- Bi3Sn in Pmm2: r2SCAN+rVV10 computed band gap with SOC 0.00 eV
- UPb2Cl8 in C2/m: r2SCAN+rVV10 average volume of lead atoms by Bader partitioning 23.8 Å³, average volume of uranium atoms by Bader partitioning 19.1 Å³, average volume of chlorine atoms by Bader partitioning 32.0 Å³
- SnLu4N2S in P-6m2, keeping the Sc4SnN2S lattice: GGA-PBEsol basal-plane resistivity due to electron-phonon scattering at 300 K 9.209 μΩ-cm, phonon contribution to the c-axis resistivity at 300 K 183.9 μΩ-cm, electron-phonon coupling strength λ 0.195, electron MFP at 300 K 14.31 nm
- AlRhCoTi in F-43m: r²SCAN atomic volume 13.3 A^3/atom